Co2SeO3F2 (Pnma) by r2SCAN+U → F_vib including zero-point energy at 50 K 60 meV per atom, F_vib including zero-point energy at 100 K 58 meV per atom, F_vib including zero-point energy at 200 K 48 meV per atom, F_vib including zero-point energy at 298 K 30 meV per atom, F_vib including zero-point energy at 600 K -64 meV per atom, F_vib including zero-point energy at 1000 K -244 meV per atom
C4H9NaO7 (P-1) by r2SCAN+rVV10 → F_vib including zero-point energy at 50 K 194 meV per atom, F_vib including zero-point energy at 100 K 192 meV per atom, F_vib including zero-point energy at 200 K 185 meV per atom, F_vib including zero-point energy at 298 K 174 meV per atom, F_vib including zero-point energy at 600 K 117 meV per atom, F_vib including zero-point energy at 1000 K 1 meV per atom
ZrLu2O5 (Cmcm) by r2SCAN → F_vib including zero-point energy at 50 K 61 meV per atom, F_vib including zero-point energy at 100 K 60 meV per atom, F_vib including zero-point energy at 200 K 49 meV per atom, F_vib including zero-point energy at 298 K 31 meV per atom, F_vib including zero-point energy at 600 K -61 meV per atom, F_vib including zero-point energy at 1000 K -240 meV per atom
WCa2Na3O6 (C2/m) by r2SCAN+U → F_vib including zero-point energy at 50 K 58 meV per atom, F_vib including zero-point energy at 100 K 56 meV per atom, F_vib including zero-point energy at 200 K 47 meV per atom, F_vib including zero-point energy at 298 K 30 meV per atom, F_vib including zero-point energy at 600 K -61 meV per atom, F_vib including zero-point energy at 1000 K -238 meV per atom
UO2(H2PO2)2·H2O (P21/c) by r2SCAN+rVV10 → F_vib including zero-point energy at 50 K 152 meV per atom, F_vib including zero-point energy at 100 K 150 meV per atom, F_vib including zero-point energy at 200 K 141 meV per atom, F_vib including zero-point energy at 298 K 126 meV per atom, F_vib including zero-point energy at 600 K 56 meV per atom, F_vib including zero-point energy at 1000 K -82 meV per atom
GdSI (Pmmn) by r2SCAN+rVV10 → F_vib including zero-point energy at 50 K 24 meV per atom, F_vib including zero-point energy at 100 K 17 meV per atom, F_vib including zero-point energy at 200 K -10 meV per atom, F_vib including zero-point energy at 298 K -48 meV per atom, F_vib including zero-point energy at 600 K -208 meV per atom, F_vib including zero-point energy at 1000 K -480 meV per atom
ZnBeGe2As4 (I-4) by r2SCAN → F_vib including zero-point energy at 50 K 40 meV per atom, F_vib including zero-point energy at 100 K 37 meV per atom, F_vib including zero-point energy at 200 K 21 meV per atom, F_vib including zero-point energy at 298 K -5 meV per atom, F_vib including zero-point energy at 600 K -125 meV per atom, F_vib including zero-point energy at 1000 K -343 meV per atom
MoGaO3 (C2/c) by r2SCAN+U → F_vib including zero-point energy at 50 K 69 meV per atom, F_vib including zero-point energy at 100 K 68 meV per atom, F_vib including zero-point energy at 200 K 59 meV per atom, F_vib including zero-point energy at 298 K 44 meV per atom, F_vib including zero-point energy at 600 K -40 meV per atom, F_vib including zero-point energy at 1000 K -206 meV per atom
TaGaO4 (C2/m) by r2SCAN → F_vib including zero-point energy at 50 K 71 meV per atom, F_vib including zero-point energy at 100 K 70 meV per atom, F_vib including zero-point energy at 200 K 61 meV per atom, F_vib including zero-point energy at 298 K 45 meV per atom, F_vib including zero-point energy at 600 K -40 meV per atom, F_vib including zero-point energy at 1000 K -206 meV per atom
Cu2Ti (Cmcm) by r2SCAN → F_vib including zero-point energy at 50 K 34 meV per atom, F_vib including zero-point energy at 100 K 31 meV per atom, F_vib including zero-point energy at 200 K 15 meV per atom, F_vib including zero-point energy at 298 K -12 meV per atom, F_vib including zero-point energy at 600 K -136 meV per atom, F_vib including zero-point energy at 1000 K -360 meV per atom
Li6TeO6 (R-3) by r2SCAN → F_vib including zero-point energy at 50 K 76 meV per atom, F_vib including zero-point energy at 100 K 75 meV per atom, F_vib including zero-point energy at 200 K 70 meV per atom, F_vib including zero-point energy at 298 K 58 meV per atom, F_vib including zero-point energy at 600 K -13 meV per atom, F_vib including zero-point energy at 1000 K -162 meV per atom
NbBi12O20 (I23) by r2SCAN → F_vib including zero-point energy at 50 K 47 meV per atom, F_vib including zero-point energy at 100 K 43 meV per atom, F_vib including zero-point energy at 200 K 26 meV per atom, F_vib including zero-point energy at 298 K 0.0 meV per atom, F_vib including zero-point energy at 600 K -120 meV per atom, F_vib including zero-point energy at 1000 K -336 meV per atom
pyrochlore Ti2Dy2O7 by r2SCAN → F_vib including zero-point energy at 50 K 63 meV per atom, F_vib including zero-point energy at 100 K 60 meV per atom, F_vib including zero-point energy at 200 K 49 meV per atom, F_vib including zero-point energy at 298 K 30 meV per atom, F_vib including zero-point energy at 600 K -65 meV per atom, F_vib including zero-point energy at 1000 K -246 meV per atom
MnBO3 (C2/c) by r2SCAN+U → F_vib including zero-point energy at 50 K 101 meV per atom, F_vib including zero-point energy at 100 K 100 meV per atom, F_vib including zero-point energy at 200 K 95 meV per atom, F_vib including zero-point energy at 298 K 85 meV per atom, F_vib including zero-point energy at 600 K 22 meV per atom, F_vib including zero-point energy at 1000 K -111 meV per atom
HfCa2S4 (Cmmm) by r2SCAN → F_vib including zero-point energy at 50 K 38 meV per atom, F_vib including zero-point energy at 100 K 35 meV per atom, F_vib including zero-point energy at 200 K 20 meV per atom, F_vib including zero-point energy at 298 K -5 meV per atom, F_vib including zero-point energy at 600 K -124 meV per atom, F_vib including zero-point energy at 1000 K -341 meV per atom
Hf2RuPdSb2 (I-42d) by r2SCAN → F_vib including zero-point energy at 50 K 27 meV per atom, F_vib including zero-point energy at 100 K 23 meV per atom, F_vib including zero-point energy at 200 K 3 meV per atom, F_vib including zero-point energy at 298 K -28 meV per atom, F_vib including zero-point energy at 600 K -168 meV per atom, F_vib including zero-point energy at 1000 K -413 meV per atom
NdOF (Pnma) by r2SCAN → F_vib including zero-point energy at 50 K 49 meV per atom, F_vib including zero-point energy at 100 K 47 meV per atom, F_vib including zero-point energy at 200 K 34 meV per atom, F_vib including zero-point energy at 298 K 13 meV per atom, F_vib including zero-point energy at 600 K -93 meV per atom, F_vib including zero-point energy at 1000 K -291 meV per atom
Zr3ScF15 (R-3c) by r2SCAN → F_vib including zero-point energy at 50 K 56 meV per atom, F_vib including zero-point energy at 100 K 54 meV per atom, F_vib including zero-point energy at 200 K 44 meV per atom, F_vib including zero-point energy at 298 K 26 meV per atom, F_vib including zero-point energy at 600 K -68 meV per atom, F_vib including zero-point energy at 1000 K -249 meV per atom
Li2GeF6 (P321) by r2SCAN → F_vib including zero-point energy at 50 K 62 meV per atom, F_vib including zero-point energy at 100 K 60 meV per atom, F_vib including zero-point energy at 200 K 51 meV per atom, F_vib including zero-point energy at 298 K 34 meV per atom, F_vib including zero-point energy at 600 K -54 meV per atom, F_vib including zero-point energy at 1000 K -228 meV per atom
Cr2CaO7 (P21) by r2SCAN → F_vib including zero-point energy at 50 K 75 meV per atom, F_vib including zero-point energy at 100 K 72 meV per atom, F_vib including zero-point energy at 200 K 59 meV per atom, F_vib including zero-point energy at 298 K 38 meV per atom, F_vib including zero-point energy at 600 K -58 meV per atom, F_vib including zero-point energy at 1000 K -240 meV per atom
BaThP2O8 (C2/c) by r2SCAN → F_vib including zero-point energy at 50 K 84 meV per atom, F_vib including zero-point energy at 100 K 81 meV per atom, F_vib including zero-point energy at 200 K 71 meV per atom, F_vib including zero-point energy at 298 K 53 meV per atom, F_vib including zero-point energy at 600 K -33 meV per atom, F_vib including zero-point energy at 1000 K -199 meV per atom
AgTmSe2 (P212121) by r2SCAN → F_vib including zero-point energy at 50 K 19 meV per atom, F_vib including zero-point energy at 100 K 12 meV per atom, F_vib including zero-point energy at 200 K -17 meV per atom, F_vib including zero-point energy at 298 K -58 meV per atom, F_vib including zero-point energy at 600 K -226 meV per atom, F_vib including zero-point energy at 1000 K -509 meV per atom
IrRuMgO6 (P-31c) by r2SCAN → F_vib including zero-point energy at 50 K 73 meV per atom, F_vib including zero-point energy at 100 K 72 meV per atom, F_vib including zero-point energy at 200 K 66 meV per atom, F_vib including zero-point energy at 298 K 53 meV per atom, F_vib including zero-point energy at 600 K -21 meV per atom, F_vib including zero-point energy at 1000 K -174 meV per atom
Hf (P63/mmc) by r2SCAN → F_vib including zero-point energy at 50 K 16 meV per atom, F_vib including zero-point energy at 100 K 9 meV per atom, F_vib including zero-point energy at 200 K -21 meV per atom, F_vib including zero-point energy at 298 K -63 meV per atom, F_vib including zero-point energy at 600 K -236 meV per atom, F_vib including zero-point energy at 1000 K -526 meV per atom